DFT results

CrSb₃O₆ (C2)
functional: r2SCAN+U
unit cell volume: 266.0 Å³
number of atoms in the cell: 20

HgReCl₆ (mercury rhenium chloride) (R3)
functional: HSE06
unit cell volume (hexagonal axes): 739.0 Å³
number of formula units Z: 3

CeFeO₃ (cerium iron oxide) (R3̄c)
functional: MACE-MPA-0 (machine-learned potential)
unit cell volume (hexagonal axes, Z = 6): 378.6 Å³

Hf₂AlN MAX phase
functional: r2SCAN+rVV10
volume of the conventional unit cell: 124.2 Å³
number of formula units Z: 2

Mg-Pt-Cd compound MgPt₂Cd (I4/mmm)
functional: PBEsol
unit cell volume: 128.4 Å³
number of formula units Z: 2
volume per atom: 16.05 Å³

LaZnCu4 (F-43m)
functional: PET-OMat-S (machine-learned potential)
unit-cell volume (24 atoms): 382.7 Å³

K₂MgZrS₄ (potassium magnesium zirconium sulfide) (P2/m)
functional: r2SCAN+rVV10
unit cell volume (Z = 1): 182.2 Å³

LiScS₂ (lithium scandium sulfide) (P6̄m2)
functional: PBEsol
remark: doubtful
volume of the unit cell: 81.88 Å³
number of formula units Z: 1
volume per atom: 20.47 Å³

TiPt5P (P4/mmm)
functional: r2SCAN
cell volume V: 106.6 Å³
number of formula units Z: 1

NiPd (Cmcm)
functional: r2SCAN
unit-cell volume: 103.6 Å³
number of formula units Z: 4

Sr₂Au₂ZnSi₅ (strontium gold zinc silicide) (Amm2)
functional: r2SCAN
conventional cell volume (20 atoms): 394.4 Å³

Ti2Zr4N3 (Cm)
functional: r2SCAN
unit cell volume (Z = 2): 265.4 Å³